Computed values

Q: What does DFT-r2SCAN give for orthorhombic La2Ir5Ga4 (space group Fmmm, orthorhombic)?
A: The number of 5d electrons per lanthanum atom in filled states is 2.0, the band center ε_5d − E_F of occupied La states is -2.88 eV, the number of 4f electrons per lanthanum atom in filled states is 0.2, the band center ε_4f − E_F of occupied La states is -1.88 eV, the number of 5d electrons per iridium atom in filled states is 8.1 and the band center ε_5d − E_F of occupied Ir states is -2.57 eV.

Task: estimate the DFT-r2SCAN result for hexagonal ScFe3Si2 (space group P6/mmm, hexagonal).
Answer: number of 3d electrons per scandium atom in filled states 1.9, band center ε_3d − E_F of occupied Sc states -2.05 eV, number of 3d electrons per iron atom in filled states 6.9, band center ε_3d − E_F of occupied Fe states -2.62 eV, number of 3p electrons per silicon atom in filled states 3.1 and band center ε_3p − E_F of occupied Si states -4.18 eV

Q: What does DFT-r2SCAN give for orthorhombic HfFeSn (space group Cmcm, orthorhombic)?
A: The number of 5p electrons per tin atom in filled states is 3.0 and the band center ε_5p − E_F of occupied Sn states is -3.70 eV.

Task: estimate the DFT-r2SCAN result for tetragonal Ca2RuPdN (space group P4/mmm, tetragonal).
Answer: number of 4d electrons per ruthenium atom in filled states 7.2, band center ε_4d − E_F of occupied Ru states -2.10 eV, number of 4d electrons per palladium atom in filled states 9.7, band center ε_4d − E_F of occupied Pd states -2.43 eV, number of 2p electrons per nitrogen atom in filled states 4.3 and band center ε_2p − E_F of occupied N states -4.58 eV

Task: estimate the DFT-r2SCAN result for orthorhombic Rb2Pd(NO2)2Cl2 (space group Cmce, orthorhombic).
Answer: number of 3p electrons per chlorine atom in filled states 5.6, normalized first moment of the occupied Cl 3p projected density of states about the VBM -2.72 eV, number of 2p electrons per oxygen atom in filled states 4.4 and normalized first moment of the occupied O 2p projected density of states about the VBM -4.46 eV

Task: estimate the r2SCAN+U result for LiMnPu2O8 (space group Cmmm).
Answer: number of 2p electrons per oxygen atom in filled states 4.6 and normalized first moment of the occupied O 2p projected density of states about the VBM -2.90 eV

Task: estimate the DFT-r2SCAN result for tetragonal Ca4BiPO (space group I4mm, tetragonal).
Answer: number of 2p electrons per oxygen atom in filled states 5.4 and normalized first moment of the occupied O 2p projected density of states about the VBM -3.78 eV

Q: What does DFT-r2SCAN give for triclinic Ag2RhV2Se6 (space group P-1, triclinic)?
A: The number of 4d electrons per silver atom in filled states is 9.8, the normalized first moment of the occupied Ag 4d projected density of states about the VBM is -3.80 eV, the number of 4d electrons per rhodium atom in filled states is 8.0, the normalized first moment of the occupied Rh 4d projected density of states about the VBM is -2.68 eV, the number of 3d electrons per vanadium atom in filled states is 3.7 and the normalized first moment of the occupied V 3d projected density of states about the VBM is -1.83 eV.

Task: estimate the r2SCAN+rVV10 result for KAuHfTe3 (space group P21/m).
Answer: number of 3p electrons per potassium atom in filled states 6.0, normalized first moment of the occupied K 3p projected density of states about the VBM -14.76 eV, number of 5d electrons per gold atom in filled states 9.7, normalized first moment of the occupied Au 5d projected density of states about the VBM -4.77 eV, number of 5d electrons per hafnium atom in filled states 2.8 and number of 5s electrons per tellurium atom in filled states 1.8

Q: What does DFT-r2SCAN give for tetragonal LaMoPO (space group P4/nmm, tetragonal)?
A: The number of 5d electrons per lanthanum atom in filled states is 1.4, the band center ε_5d − E_F of occupied La states is -4.14 eV, the number of 4f electrons per lanthanum atom in filled states is 0.2, the band center ε_4f − E_F of occupied La states is -3.21 eV, the number of 4d electrons per molybdenum atom in filled states is 5.3 and the band center ε_4d − E_F of occupied Mo states is -2.77 eV.

Task: estimate the r2SCAN+rVV10 result for monoclinic Sc4SnTe4 (space group C2/m, monoclinic).
Answer: number of 3d electrons per scandium atom in filled states 1.8, band center ε_3d − E_F of occupied Sc states -2.46 eV, number of 5s electrons per tin atom in filled states 1.5, band center ε_5s − E_F of occupied Sn states -7.38 eV, number of 5p electrons per tin atom in filled states 3.4 and band center ε_5p − E_F of occupied Sn states -1.74 eV

Task: estimate the r2SCAN+U result for CaCo2Si4O12 (space group C2).
Answer: number of 3d electrons per cobalt atom in filled states 6.7, normalized first moment of the occupied Co 3d projected density of states about the VBM -4.67 eV, number of 3p electrons per silicon atom in filled states 0.9, normalized first moment of the occupied Si 3p projected density of states about the VBM -4.75 eV, number of 2p electrons per oxygen atom in filled states 5.2 and normalized first moment of the occupied O 2p projected density of states about the VBM -2.94 eV

Q: What does r2SCAN+rVV10 give for monoclinic Ba3AsAt2 (space group C2/m, monoclinic)?
A: The number of 6p electrons per astatine atom in filled states is 5.7 and the band center ε_6p − E_F of occupied At states is -5.20 eV.

Task: estimate the DFT-r2SCAN result for NaNbO2F2 (space group P21/c).
Answer: number of 4d electrons per niobium atom in filled states 2.4, normalized first moment of the occupied Nb 4d projected density of states about the VBM -3.35 eV, number of 2p electrons per oxygen atom in filled states 4.8, normalized first moment of the occupied O 2p projected density of states about the VBM -1.72 eV, number of 2p electrons per fluorine atom in filled states 5.6 and normalized first moment of the occupied F 2p projected density of states about the VBM -2.72 eV

Q: What does DFT-r2SCAN give for rhombohedral CsK(BH4)2 (space group R-3m, rhombohedral)?
A: The number of 5p electrons per cesium atom in filled states is 6.0, the normalized first moment of the occupied Cs 5p projected density of states about the VBM is -5.57 eV, the number of 3p electrons per potassium atom in filled states is 6.0, the normalized first moment of the occupied K 3p projected density of states about the VBM is -10.80 eV, the number of 2p electrons per boron atom in filled states is 2.8 and the normalized first moment of the occupied B 2p projected density of states about the VBM is -0.47 eV.

Q: What does r2SCAN+rVV10 give for orthorhombic BaSrMnSe3 (space group Pnma, orthorhombic)?
A: The number of 5p electrons per barium atom in filled states is 6.0, the normalized first moment of the occupied Ba 5p projected density of states about the VBM is -12.31 eV, the number of 3d electrons per manganese atom in filled states is 5.4, the normalized first moment of the occupied Mn 3d projected density of states about the VBM is -2.54 eV, the number of 4p electrons per selenium atom in filled states is 5.3 and the normalized first moment of the occupied Se 4p projected density of states about the VBM is -1.85 eV.